DFT results

According to PBE, Ba2P2O7 (space group C2/m) has a D_calc of 3.96 g/cc, an energy relative to the most stable decomposition products of 111 meV atom⁻¹ and a cohesion energy of 5.63 eV atom⁻¹. Experimentally, Ba2P2O7 (phase not stated) has a density of 3.9 g/cm³ (listed as specific gravity).
According to PBEsol, AcF3 (space group Pmmn) has a formation energy per atom of -4.16 eV atom⁻¹.
At the r2SCAN level, BaMnSb2 (space group I4/mmm) shows a formation energy per atom of -0.81 eV atom⁻¹.
At the r2SCAN level, La3MnO (space group Pm-3m) shows a largest atomic magnetic moment of 4.70 μB, a magnetization of 0.35 T, a Fermi-level spin polarization magnitude of 2 % and an energy of the lowest non-ferromagnetic order relative to the ferromagnetic state of 29 meV per magnetic atom.
According to r2SCAN, OsC2 (space group Immm) (lattice parameters set to OsB2 values) has an average nearest-neighbor distance ⟨dNN⟩ of 1.669 Å and a mean C-site bond distance (CN = 3) of 1.913 Å.
According to r2SCAN, NaAlSeS (space group C2/c) has an average volume per atom of 23.1 Å3/atom.
At the r2SCAN level, Mo2SbS2 (space group P2_1/m) shows a flat-surface absorptance averaged over the solar spectrum of 59 % and a T_vis (daylight, 200 nm thick film) of 0.0 %.
According to r2SCAN, Cu3Au-type TiPt3 has a D_calc of 17.33 g/cc and an electronic DOS g(EF) of 0.24 per eV per atom.